First-principles data

PdS (101) [P4_2/m]/BN (110) [F-43m] interface by r2SCAN+rVV10 → work of separation per unit area 0.899 J/m², minimum interfacial distance 1.99 Å, interface dipole Δ -0.591 eV
orthorhombic GeS2F12 (Pnnm) by r2SCAN+rVV10 → Bader partial charge averaged over Ge sites 2.80 e, Bader partial charge averaged over S sites 2.81 e, Bader partial charge averaged over F sites -0.70 e
tetragonal Fe2Ni9Pd (P4/mmm) by r2SCAN → distance between the nearest iron and nickel atoms 2.45 Å, nearest-neighbour Ni–Ni distance 2.47 Å, distance between the nearest nickel and palladium atoms 2.51 Å
monoclinic Ta2NiP(10-1) slab (P2_1/m), terminated by P over Ta by r2SCAN → outward displacement of the outermost P atoms relative to the slab centre 0.02 Å
AsTeCl (P63mc) by rev-vdW-DF2 → enthalpy of formation -0.41 eV atom⁻¹
orthorhombic Be3WN4 (Pmn2_1) by r2SCAN → electron effective mass mn* (density of states) 2.2 mₑ, electron effective density of states (Nc) at 300 K 8.1e+19 per cm³, splitting between the lowest and second-lowest conduction bands 0.24 eV, valence-band hole effective mass 1.8 mₑ, m*_DOS,h 3.7 mₑ, effective valence band density of states (300 K) 1.8e+20 per cm³
trigonal Rb3NaOs2O8 (P-3m1) by r2SCAN → Os-site μ_spin magnitude (incl. SOC) 0.64 Bohr magnetons, O-site μ_spin magnitude (incl. SOC) 0.17 Bohr magnetons
monoclinic In2S5 (Cc) by r2SCAN (remark: signs depend on the cell's orientation) → frequency-doubling coefficient d11 -13.5 pm/V, frequency-doubling coefficient d32 -8.12 pm/V, frequency-doubling coefficient d33 7.46 pm/V, frequency-doubling coefficient d12 -7.42 pm/V, frequency-doubling coefficient d13 2.98 pm/V, frequency-doubling coefficient d31 -2.34 pm/V
orthorhombic La3Pd3Al8 (Immm) by r2SCAN → stiffness coefficient c44 55.3 GPa, stiffness coefficient c55 62.3 GPa, stiffness coefficient c66 65.2 GPa
orthorhombic LaPtAl2 (Cmcm) by r2SCAN → ε1 at 633 nm -2.4, imaginary part of the dielectric function at 633 nm 21
Y3CoO6 (Cmc21) by r2SCAN → B0 142 GPa
tetragonal K2HgO2 (I4/mmm) by r2SCAN → Bader partial charge averaged over K sites 0.83 e, Bader partial charge averaged over Hg sites 0.65 e, Bader partial charge averaged over O sites -1.15 e
triclinic Ag3Zn4Al4 (P-1) by r2SCAN → ratio of absorption cross-section to particle volume for a small sphere suspended in water at wavelengths of 400 to 700 nm 9.5 μm²/μm³, ratio of absorption cross-section to particle volume for a small sphere suspended in water at wavelengths of 700 to 1350 nm 1.6 μm²/μm³
orthorhombic Au3AgBi2In2 (Pmm2) by HSE06 (remark: doubtful: it includes the strain energy of another functional's geometry) → ΔE relative to the Pmmm configuration -42.75 meV atom⁻¹
BaGeTeO6 (P-6c2), Ge on Te's site by HSE06 → (−/+) transition level above the valence band 1.42 eV, (−/+) transition level below the conduction band 3.52 eV, (2−/−) double acceptor level above the valence band 2.37 eV, (2−/−) double acceptor level below the conduction band 2.58 eV
orthorhombic CsNaTiO3 (Cmcm) by r2SCAN shifted to the HSE06 gap → RI (long-wavelength limit) 1.86, ε∞ 3.45, n(589 nm) 1.89, double refraction at long wavelengths 0.092, 589 nm birefringence 0.098, reciprocal dispersive power 36
monoclinic BaTeI (C2/m) by r2SCAN → lattice constant a 8.323 Å, b 16.30 Å, unit-cell edge length c 4.910 Å
Eu on a ZnS (110) substrate by r2SCAN with HSE06 band edges (remark: this method failed a lab check: a barrier's change between two contacts on one III–V crystal; this method failed a lab check: a barrier's change between two nitrides or other such compounds on Si or Ge) → electron injection barrier 0.871 eV, hole injection barrier 2.49 eV
rhombohedral BaSrSbBr (R3m) by DSH → computed electronic band gap 2.13 eV
GaPuF6 (R-3m) by r2SCAN → splitting between the top valence band and the next same-spin band 0.00 eV
monoclinic BiSc6Te5 (C2/m) by r2SCAN+rVV10 → Fermi-level density of states g(EF) in the presence of SOC 0.67 per eV per atom
orthorhombic potassium octahydrotriborate (Cmcm) by r2SCAN → enthalpy of formation -0.26 eV atom⁻¹
monoclinic C6H6CdN8O4 (C2/c) by r2SCAN+rVV10 → E above hull 278 meV atom⁻¹, E_coh 4.72 eV atom⁻¹, density ρ 2.31 g/cm³
PdPtCuAu (P4mm) by r2SCAN → Pd 4d partial density of states at the Fermi level per eV per Pd atom 0.84, Pt 5d partial density of states at the Fermi level per eV per Pt atom 0.84, Cu 3d partial density of states at the Fermi level per eV per Cu atom 0.21, Au 5d partial density of states at the Fermi level per eV per Au atom 0.083
CaCu6O8 (Fm-3m) by HSE06 → max. abs. magnetic moment per Cu atom (within atomic spheres) 0.68 Bohr magnetons
trigonal phosphorus (P-3m1) by r2SCAN+D4 → modulus of rigidity (G) 29 GPa, Young's modulus (Y) 68 GPa [expt.: P (white, I-43m): shear modulus 1.77 GPa, Young's modulus 4.61 GPa]
SiO2 (001) [I-42d]/MgO (100) [Fm-3m] interface by r2SCAN+rVV10 → work of separation per unit area 1.61 J/m², minimum interfacial distance 1.65 Å, interface dipole Δ 3.67 eV
YZr9O20 (P1) by r2SCAN → per-atom electron population of the occupied Y(4d) states 1.2, barycentre of the filled part of the Y 4d band referenced to the valence band edge Ev -2.72 eV, per-atom electron population of the occupied Zr(4d) states 1.7, barycentre of the filled part of the Zr 4d band referenced to the valence band edge Ev -3.15 eV, per-atom electron population of the occupied O(2p) states 4.9, barycentre of the filled part of the O 2p band referenced to the valence band edge Ev -2.15 eV
orthorhombic TiRhPtAu (Pmmm), using the ZrRhPtAu cell parameters by HSE06 → computed electronic band gap 0.00 eV
trigonal K3Li2PdF9 (P-3m1) by r2SCAN → mh* (ab plane) 3.4 mₑ
orthorhombic LaRh (Cmcm) by r2SCAN → lightness (L*) 81, a* value -1, b* (CIELAB color) 2, chroma in the CIE L*a*b* colour space 3
triclinic C6H8N2O3 (P-1) by r2SCAN+rVV10 → per-atom electron population of the occupied C(2p) states 2.4, barycentre of the filled part of the C 2p band referenced to the valence band edge Ev -5.80 eV, per-atom electron population of the occupied H(1s) states 0.6, barycentre of the filled part of the H 1s band referenced to the valence band edge Ev -6.14 eV, per-atom electron population of the occupied O(2p) states 4.4, barycentre of the filled part of the O 2p band referenced to the valence band edge Ev -4.96 eV